Crystal; Symmetry; Case; Functional; Result
ZnCd5O6; C2/m, No. 12; V_Cd^{0} center, 2a site (0, 0, 0), Cd-rich conditions; DFT-r2SCAN; formation energy 4.0 eV
RuLaAs2; I4/mmm, No. 139; -; DFT-r2SCAN; "electrons per atom (filled shells, La 5d) 2.1; electrons per atom (filled shells, La 4f) 0.2; band centre from the Fermi level (filled shells, La 4f) -1.85 eV; electrons per atom (filled shells, Ru 4d) 7.5; band centre from the Fermi level (filled shells, Ru 4d) -2.54 eV; electrons per atom (filled shells, As 4s) 1.5"
hexagonal cadmium selenide; -; Ni_Cd center, growth conditions giving the lowest defect formation energy; r2SCAN+rVV10 with HSE06 band edges; "formation energy with Fermi level at valence band top (charge +2) 1.21 eV; formation energy with Fermi level at valence band top (charge +1) 0.44 eV; formation energy with Fermi level at valence band top (charge 0) 0.69 eV; formation energy with Fermi level at valence band top (charge -1) 2.36 eV"
MnCoP4O12; C2/c, No. 15; -; r2SCAN+U; magnetic moment 0.0 μB per atom